Calculated properties

NiAs-type BaO (space group P63/mmc); B1WC; cell volume per atom: 20 Å3/atom
trigonal AcRuCoO6 (space group P-31c, #163); GGA-PBEsol; cell volume per atom: 13 Å3/atom